First-principles data

Sc$_4$Ag$_2$ZnGa (No. 166) / r2SCAN / optical reflectivity R at 450 nm 44 % / optical reflectivity R at 550 nm 43 % / optical reflectivity R at 633 nm 45 % / optical reflectivity R at 650 nm 45 %
Ru$_2$ZnSi (No. 63) / r2SCAN / optical reflectivity R at 450 nm 52 % / optical reflectivity R at 550 nm 56 % / optical reflectivity R at 633 nm 59 % / optical reflectivity R at 650 nm 60 %